- CaCuO2 (P6122): r²SCAN+U, by a search for non-collinear orders net moment μ$_{net}$ with unconstrained spin directions 0.00 μB per formula unit
- SrIrAs (I4$_1$md): r2SCAN meta-GGA total DOS at the Fermi energy calculated with SOC 0.42 per eV per atom
- Ba6As3O (Cmc21): r²SCAN+rVV10 per-atom electron population of the occupied O(2p) states 5.3, centre of gravity of the occupied O 2p states with respect to the Fermi energy -3.93 eV
- Fe$_2$Pd$_3$Ag (P4/mmm): r2SCAN meta-GGA per-atom electron population of the occupied Fe(3d) states 6.5, centre of gravity of the occupied Fe 3d states with respect to the Fermi energy -3.40 eV, per-atom electron population of the occupied Pd(4d) states 9.4, centre of gravity of the occupied Pd 4d states with respect to the Fermi energy -3.12 eV, per-atom electron population of the occupied Ag(4d) states 9.8, centre of gravity of the occupied Ag 4d states with respect to the Fermi energy -4.52 eV
- ZrCl$_2$ (P-1): r²SCAN+rVV10 stiffness coefficient c$_{44}$ 18.6 GPa, stiffness coefficient c$_{55}$ 22.0 GPa, stiffness coefficient c$_{66}$ 20.7 GPa, stiffness coefficient c$_{14}$ -1.2 GPa, stiffness coefficient c$_{15}$ -1.4 GPa, stiffness coefficient c$_{16}$ -1.2 GPa
- Ba$_2$CaB$_2$Se$_4$S$_2$ (P-1): DFT-LDA (remark: doubtful: it includes the strain energy of another functional's geometry) formation energy from the elements -1.24 eV/atom
- Cu$_2$SnSSe$_2$ (Cmc2$_1$): DFT (PBEsol) (remark: without LO-TO splitting) ω$_{max}$(Γ) 286 cm^-1
- Rb$_2$ZnCoF$_6$ (Fm-3m): r²SCAN+U Zn–F nearest-neighbor distance 2.05 Å, Co–F nearest-neighbor distance 2.07 Å, Rb–F nearest-neighbor distance 2.91 Å
- Pd$_5$CuAg$_4$ (P4/mmm): r2SCAN meta-GGA Pd 4d contribution to N(E$_F$) in states per eV per Pd atom 0.46, Cu 3d contribution to N(E$_F$) in states per eV per Cu atom 0.26, Ag 4d contribution to N(E$_F$) in states per eV per Ag atom 0.059
- HfZrMnRu (P4mm): r2SCAN meta-GGA ⟨V$_{Bader}$⟩(Hf) 14.8 Å³, ⟨V$_{Bader}$⟩(Zr) 14.7 Å³, ⟨V$_{Bader}$⟩(Mn) 18.6 Å³, ⟨V$_{Bader}$⟩(Ru) 21.8 Å³
- BaAgScSeS$_2$ (Cmcm): r2SCAN meta-GGA mean Bader effective charge Q$_B$ of Ag 0.19 e, mean Bader effective charge Q$_B$ of Ba 1.48 e, mean Bader effective charge Q$_B$ of Sc 1.87 e, mean Bader effective charge Q$_B$ of Se -1.09 e, mean Bader effective charge Q$_B$ of S -1.23 e
- tetragonal BaO2 (I4/mmm), holes: HSE06 + SOC (PF/τ)_max (300 K) 24 ×10¹⁰ W/(m K² s), (PF/τ)_max (600 K) 64 ×10¹⁰ W/(m K² s), (PF/τ)_max (900 K) 93 ×10¹⁰ W/(m K² s)
- BaSr2LaSe4 (P2/m): r²SCAN+rVV10 formation energy from the elements -2.31 eV/atom
- RbBiIF$_3$ (C2/m): r2SCAN meta-GGA mean Bader effective charge Q$_B$ of Rb 0.91 e, mean Bader effective charge Q$_B$ of Bi 2.03 e, mean Bader effective charge Q$_B$ of I -0.65 e, mean Bader effective charge Q$_B$ of F -0.76 e
- Zr$_6$ZnSn (Pm-3): r2SCAN meta-GGA Zr 4d contribution to N(E$_F$) in states per eV per Zr atom 1.14, Zn 3d contribution to N(E$_F$) in states per eV per Zn atom 0.027, Sn 5s contribution to N(E$_F$) in states per eV per Sn atom 0.035, Sn 5p contribution to N(E$_F$) in states per eV per Sn atom 0.33
- BaGd$_2$NiO$_5$ (Immm): r²SCAN+U and HSE06 static relative permittivity 24.3
- ordered AgGaSe$_{1.5}$S$_{0.5}$ (C2): HSE06 hybrid DFT formation energy from the elements -0.59 eV/atom
- RbGeO$_6$I (P312): PBEsol+D3(BJ) static relative permittivity 7.2
- Ag (P-3m1): DFT-LDA total magnetic moment per atom 0.00 μ_B/atom
- Mg2HfO4 (C2/m), Mg on Hf's site: r²SCAN with HSE06 band edges (remark: further charges may be stable) no-phonon line energy for electron trapping by the defect in charge state -1 3.42 eV, Franck–Condon relaxation energy on electron trapping by the -1 charge state 1.38 eV, average vibrational quantum for electron capture by a centre of charge -1 59 meV, lower bound on the Huang–Rhys factor S for electron capture in charge state -1 23.2, classical electron capture barrier ΔE$_b$ (initial charge -1) 0.76 eV, photoluminescence peak energy for radiative recombination of a conduction-band electron with the defect in charge state -1 2.05 eV
- Li2GeF6 (P42/mnm), Ga on Ge's site, in the growth that favours it most: r²SCAN with HSE06 band edges (remark: further charges may be stable) defect formation energy at the valence band maximum (q = 0) 0.52 eV, defect formation energy at the valence band maximum (q = -1) 3.76 eV
- Ni$_4$Rh$_3$Cu (I4/mmm): r2SCAN meta-GGA ħω_p 4.89 eV, rms electron group velocity at E$_F$ 3.78 ×10⁵ m/s, ρ$_{0λ}$ product 9.15 ×10⁻¹⁶ Ω m², min. plasma freq. 3.96 eV, ħω_p (max) 5.29 eV, ρλ along the most favorable axis 7.97 ×10⁻¹⁶ Ω m²
- PdAuZn2 (Fm-3m): r2SCAN meta-GGA total DOS at the Fermi energy calculated with SOC 0.30 per eV per atom
- SnSi3O8 (Immm), (233) surface: r2SCAN meta-GGA surface formation energy 1.05 J/m²